Calculated properties

VMo5Si2 in P-4m2 / r²SCAN / worst-axis resistivity scaling figure of merit ρ$_0$ × λ 11.2 ×10⁻¹⁶ Ω m²
hexagonal Mn$_2$GeC in P6$_3$/mmc / r²SCAN / worst-axis resistivity scaling figure of merit ρ$_0$ × λ 74.8 ×10⁻¹⁶ Ω m²
monoclinic Y$_6$GaSe$_5$ in C2/m / r²SCAN / worst-axis resistivity scaling figure of merit ρ$_0$ × λ 20.8 ×10⁻¹⁶ Ω m²
BaPtSn2 in Cmcm / r²SCAN / worst-axis resistivity scaling figure of merit ρ$_0$ × λ 36.6 ×10⁻¹⁶ Ω m²
orthorhombic Sr$_2$Pd$_3$As$_3$ in Immm / r²SCAN / worst-axis resistivity scaling figure of merit ρ$_0$ × λ 42.7 ×10⁻¹⁶ Ω m²
tetragonal Ti$_2$RhPd in P4/mmm / r²SCAN / worst-axis resistivity scaling figure of merit ρ$_0$ × λ 20.6 ×10⁻¹⁶ Ω m²
tetragonal HfPt$_7$Si$_2$ in I4/mmm / r²SCAN / worst-axis resistivity scaling figure of merit ρ$_0$ × λ 22.2 ×10⁻¹⁶ Ω m²
Ti2S3 in P21/m / r²SCAN / worst-axis resistivity scaling figure of merit ρ$_0$ × λ 157 ×10⁻¹⁶ Ω m²
Ti4Nb3Rh in Pmmm / r²SCAN / worst-axis resistivity scaling figure of merit ρ$_0$ × λ 16.5 ×10⁻¹⁶ Ω m²
tetragonal V$_2$MoCr in P4/mmm / r²SCAN / worst-axis resistivity scaling figure of merit ρ$_0$ × λ 16.4 ×10⁻¹⁶ Ω m²
Ni2GaAl2 in P-3m1 / r²SCAN / worst-axis resistivity scaling figure of merit ρ$_0$ × λ 22.8 ×10⁻¹⁶ Ω m²
triclinic Ti$_5$Nb$_2$Mo$_4$ in P-1 / r²SCAN / worst-axis resistivity scaling figure of merit ρ$_0$ × λ 12.4 ×10⁻¹⁶ Ω m²